With r²SCAN+U and HSE06, we obtain for triclinic Ca1 Ni1 O7 P2 in P-1, No. 2 a maximum polar LO phonon wavenumber of 1253 1/cm.